Calculated properties

YHfPd4Al2 (#187) was studied in PBEsol+SOC, where its resistivity rise at 300 K equals 0.36 % per K, its resistivity at 77 K equals 3.5 μΩ cm, its resistivity of 8nm wire along best of three axes at 300 K equals 26 μΩ cm, its current weighted mean free path at 300 K equals 6.3 nm, its Drude lifetime at 300 K equals 11 fs and its electronic thermal conductivity by Wiedemann Franz at 300 K equals 36 W/(m K).